Formula; Symmetry; Functional; Result
Nb3VRu; C2/m; r2SCAN; "convex hull distance ΔE_hull 66 meV atom⁻¹; cohesive energy (E_coh) 6.22 eV/atom; DOS(EF) 0.62 per eV per atom; bare linear specific-heat coefficient γb 7.35 mJ/(mol K²); theoretical density 8.87 g/cc"
monoclinic Mo3Al2Si4; C2, no. 5; r2SCAN; "convex hull distance ΔE_hull 2 meV atom⁻¹; cohesive energy (E_coh) 5.19 eV/atom; DOS(EF) 0.49 per eV per atom; bare linear specific-heat coefficient γb 10.44 mJ/(mol K²); theoretical density 6.04 g/cc"
rhombohedral La8P3OTe4; R-3m, no. 166; r2SCAN+rVV10; "convex hull distance ΔE_hull 96 meV atom⁻¹; cohesive energy (E_coh) 5.56 eV/atom; DOS(EF) 0.43 per eV per atom; bare linear specific-heat coefficient γb 16.2 mJ/(mol K²); theoretical density 6.19 g/cc; SOC-corrected formation energy -1.975 eV/atom"
hexagonal MgAu5; P-62m, no. 189; r2SCAN; "convex hull distance ΔE_hull 20 meV atom⁻¹; cohesive energy (E_coh) 3.40 eV/atom; DOS(EF) 0.26 per eV per atom; bare linear specific-heat coefficient γb 3.72 mJ/(mol K²); theoretical density 16.01 g/cc; SOC-corrected formation energy -0.262 eV/atom"
NbVCTe2; P3m1; r2SCAN+rVV10; "convex hull distance ΔE_hull 88 meV atom⁻¹; cohesive energy (E_coh) 5.39 eV/atom; DOS(EF) 0.24 per eV per atom; bare linear specific-heat coefficient γb 2.80 mJ/(mol K²); theoretical density 7.32 g/cc; SOC-corrected formation energy -0.507 eV/atom"
BaAg2SnSb2; P-3m1; r2SCAN+rVV10; "convex hull distance ΔE_hull 95 meV atom⁻¹; cohesive energy (E_coh) 3.33 eV/atom; DOS(EF) 0.06 per eV per atom; bare linear specific-heat coefficient γb 0.84 mJ/(mol K²); theoretical density 7.18 g/cc; SOC-corrected formation energy -0.389 eV/atom"
orthorhombic Ti2Cu2Ga3; Cmcm, no. 63; r2SCAN; "convex hull distance ΔE_hull 55 meV atom⁻¹; cohesive energy (E_coh) 4.00 eV/atom; DOS(EF) 0.42 per eV per atom; bare linear specific-heat coefficient γb 6.86 mJ/(mol K²); theoretical density 7.10 g/cc"
TiCu3Al; Cmcm; r2SCAN; "convex hull distance ΔE_hull 19 meV atom⁻¹; cohesive energy (E_coh) 4.24 eV/atom; DOS(EF) 0.43 per eV per atom; bare linear specific-heat coefficient γb 5.00 mJ/(mol K²); theoretical density 6.79 g/cc"